First-principles data

crystal  symmetry  method  remark  result
triclinic AlGa7O12  P-1, #2  hybrid DFT (HSE06)  -  unit cell volume 414.4 Å³; number of formula units Z 2
trigonal Mn8Ta3Hf  P3m1, #156  DFT (r2SCAN)  -  unit cell volume (Z = 1) 174.6 Å³
cubic Fe20W3C6  Fm-3m, #225  DFT (PBE)  -  unit cell volume 1157 Å³; number of atoms in the cell 116
trigonal SnO2  P-31m, #162  r²SCANh  -  unit cell volume (9 atoms) 105.6 Å³
triclinic InPO4·H2O  P-1, #2  DFT (r2SCAN)  -  unit cell volume (18 atoms) 185.9 Å³
rhombohedral CdZn3O8  R-3, #148  hybrid DFT (HSE06)  -  unit cell volume (hexagonal axes) 373.1 Å³; number of formula units Z 3
trigonal HgCd2Te3  P3m1, #156  Stillinger-Weber (force field)  -  unit cell volume 203.4 Å³; number of atoms in the cell 6
cubic AgNb6Ta  Pm-3, #200  BLYP  -  unit cell volume 152.2 Å³; number of formula units Z 1
rhombohedral Pb13Au6Co8Th13  R3, #146  DFT (r2SCAN)  -  unit cell volume (hexagonal axes) 3044 Å³; number of formula units Z 3
Li7TaO6  R3  DFT (r2SCAN)  -  unit cell volume (hexagonal axes) 383.5 Å³; number of formula units Z 3; volume per atom 9.130 Å³
1T-NbS2  P-3m1, #164  PBE+D3(BJ)  -  unit cell volume 54.77 Å³; number of atoms in the cell 3
rhombohedral VAlCa2O6  R-3, #148  DFT (r2SCAN)  -  unit cell volume (hexagonal axes, Z = 3) 307.8 Å³
tetragonal HfTi2PbS6  P4/mmm, #123  DFT (PBEsol)  -  unit cell volume 193.6 Å³; number of formula units Z 1; volume per atom 19.36 Å³
cubic Ga12Mo  Im-3, #204  DFT (r2SCAN)  doubtful  unit cell volume (Z = 2) 460.0 Å³
monoclinic Sb4Se3Te3  C2/m, #12  rev-vdW-DF2  -  unit cell volume 598.0 Å³; number of formula units Z 2
H2NiO2  P-3m1  rev-vdW-DF2  -  unit cell volume (5 atoms) 38.02 Å³; volume per atom 7.605 Å³
KNaGa2O4  C2221  hybrid DFT (HSE06)  -  unit cell volume 470.7 Å³; number of atoms in the cell 32
tetragonal Ru2HoGe2  I4/mmm, #139  DFT (PBEsol)  -  unit cell volume (Z = 2) 173.9 Å³; volume per atom 17.39 Å³
monoclinic In7P6Sb  Cm, #8  GFN1-xTB (tight binding)  -  unit cell volume (Z = 2) 769.4 Å³; volume per atom 27.48 Å³
triclinic LiPuO6As  P-1, #2  DFT (r2SCAN)  -  unit cell volume 255.2 Å³; number of formula units Z 2
AgCuO2  C2/m  PBE+rVV10L  -  unit cell volume (8 atoms) 98.10 Å³
monoclinic Sn3N2P2  Pm, #6  MACE-MPA-0 (machine-learned potential)  -  unit cell volume (14 atoms) 289.1 Å³
monoclinic Hf2SiGe3N8  C2/m, #12  r²SCAN+D3(BJ)-ATM  -  unit cell volume (28 atoms) 302.9 Å³
NbV3Mo2Si4  Amm2  DFT (r2SCAN)  -  unit cell volume 278.7 Å³; number of formula units Z 2